DFT results

At the r2SCAN+rVV10 level, Ba5SrAs4 (Immm) shows a closest Ba–As contact distance of 3.16 Å and a closest Sr–As contact distance of 3.26 Å.

According to r²SCAN, monoclinic YAu4Ga (P2/m, monoclinic) has a closest Au–Ga contact distance of 2.61 Å and a closest Y–Au contact distance of 2.99 Å.

At the r²SCAN level, orthorhombic Ta2NbC3 (Immm, orthorhombic) shows a closest Ta–C contact distance of 2.22 Å and a closest Nb–C contact distance of 2.23 Å.

At the r2SCAN+rVV10 level, triclinic Au2InSbSe4 (P1, triclinic) shows a closest Au–Se contact distance of 2.42 Å, a closest In–Se contact distance of 2.52 Å and a closest Sb–Se contact distance of 2.65 Å.

According to r²SCAN, orthorhombic Sr2IrPtAl4 (Amm2, orthorhombic) has a closest Ir–Al contact distance of 2.53 Å, a closest Pt–Al contact distance of 2.57 Å, a closest Sr–Ir contact distance of 3.07 Å and a closest Sr–Pt contact distance of 3.09 Å.

According to r²SCAN, Ho4NiGa12 (Im-3m) has a closest Ni–Ga contact distance of 2.44 Å, a shortest Ga–Ga bond length of 2.78 Å and a closest Ho–Ga contact distance of 3.00 Å.

At the r²SCAN level, monoclinic Sr8Ag2Au (C2/m, monoclinic) shows a closest Sr–Au contact distance of 3.06 Å and a closest Sr–Ag contact distance of 3.23 Å.

At the r²SCAN level, rhombohedral Mn4Rh8Ga3Ge (R-3m, rhombohedral) shows a closest Mn–Rh contact distance of 2.57 Å, a closest Rh–Ge contact distance of 2.57 Å and a closest Rh–Ga contact distance of 2.60 Å.